| crystal | symmetry | system | method | result |
|---|---|---|---|---|
| NbTl3S4 | I-43m, No. 217 | electron carriers | r2SCAN with spin–orbit coupling | absolute Seebeck coefficient S(T = 900 K) at doping level N = 1e+18 cm⁻³ -688 μV K⁻¹; absolute Seebeck coefficient S(T = 900 K) at doping level N = 1e+19 cm⁻³ -491 μV K⁻¹; absolute Seebeck coefficient S(T = 900 K) at doping level N = 1e+20 cm⁻³ -301 μV K⁻¹; absolute Seebeck coefficient S(T = 900 K) at doping level N = 1e+21 cm⁻³ -154 μV K⁻¹ |
| AlMoV14 | P4/mmm, No. 123 | - | r²SCAN | ρλ product along the least favorable axis 6.85 ×10⁻¹⁶ Ω m² |
| CoNiCa2O6 | I4/m, No. 87 | - | r2SCAN+U | imaginary part of the interband dielectric function at 3 eV 4.3; imaginary part of the interband dielectric function at 5 eV 1.5 |
| PtCo2Hf5 | I4/mcm, No. 140 | - | r²SCAN | Co-site V_zz 5.54 ×10²¹ V/m²; EFG asymmetry (Co) 0.47; abs(C_Q) for Co 56.2 MHz; highest ν_NQR(Co) 11.8 MHz |